Calculated properties

With r2SCAN, we obtain for ZrMo8O26 in P-1 a net magnetic moment of 0.00 μB/formula unit. With r2SCAN+rVV10, we obtain for Sr2RhBiN in P4/mmm a net magnetic moment of 0.00 μB per formula unit. Calculations on monoclinic Cu4SeSO10 in Cm with PBE yield a magnetic moment of 0.45 μB per formula unit. With r2SCAN, we obtain for monoclinic Li3CePu2Se6 in C2/m a total spin moment per formula unit of 0.00 μB. With r2SCAN, we obtain for CdCoC2O6 in R-3 (remark: another spin order may be lower) a magnetic moment of 3.0 μB/formula unit. With PW91, we obtain for rhombohedral LiFe6Ge3Si in R3m (remark: another spin order may be lower) a magnetic moment per formula unit of 9.61 μB. Calculations on monoclinic GeCl2 in P21/c with rev-vdW-DF2 yield a net moment of 0.00 μB/formula unit. With PBE, we obtain for trigonal Fe2Ni in P-3m1 a magnetic moment of 5.81 μB/formula unit. With r2SCAN, we obtain for tetragonal Na4CuMnF8 in P4/mmm (remark: another spin order may be lower) a magnetic moment per formula unit of 5.9 μB. Calculations on tetragonal LiMnBi in P4/nmm with TPSSh yield a net moment m per formula unit of 0.00 μB. With r2SCAN, we obtain for orthorhombic Ba3Pd6Tl5 in Immm a total magnetic moment per formula unit of 0.00 μB. Calculations on orthorhombic K2LaBr5 in Pnma with r2SCAN+rVV10 yield a total magnetic moment of 0.00 μB/formula unit.